Compound	Space group	Case	Functional	Remark	Result	experiment
NbWTe4	Cm	-	r2SCAN+rVV10	-	V/N 26.1 Å3/atom	-
trigonal Hg$_3$SSe$_2$	P3m1, trigonal	-	TM	-	calculated electronic band gap 0.00 eV	-
hexagonal CuLa$_3$GeS$_7$	P6$_3$, hexagonal	-	r²SCAN	-	conduction-band effective mass 0.87 m0	-
orthorhombic AuY	Cmcm, orthorhombic	-	PBEsol + spin-orbit coupling	-	TCR at room temperature 0.35 % per K; electrical resistivity at 77 K 6.3 μΩ-cm; 8 nm wire resistivity at room temperature along the best of three axes 35 μΩ-cm; electronic mean free path λ at room temperature weighted by contribution to the current 6.2 nm; Drude momentum relaxation time at room temperature 12 fs; κ$_e$ (Wiedemann–Franz, 300 K) 23 W/m·K	-
Sr4Ta2O9	P63/m	F on O's site, site 12i at 0.08 0.35 0.6, in the growth that favours it most	r2SCAN with HSE06 band edges	-	midgap formation energy -0.18 eV	-
defect chalcopyrite mercury gallium selenide	I$\bar{4}$, tetragonal	-	DD-r2SCANH with spin-orbit coupling	-	calculated electronic band gap 1.98 eV	band gap 1.95 eV (300 K, unpolarized, optical absorption)
tetragonal PdBe$_2$O$_3$	P4$_2$/mmc, tetragonal	-	r²SCAN	-	bulk elastic modulus 210 GPa	-
orthorhombic Sr$_7$GeN$_6$	Pbcn, orthorhombic	substitutional Cr on the Ge site (CrGe)	r2SCAN with HSE06 band edges	further charges may be stable	free-to-bound emission linewidth at room temperature (hole capture in charge state +1) 0.41 eV	-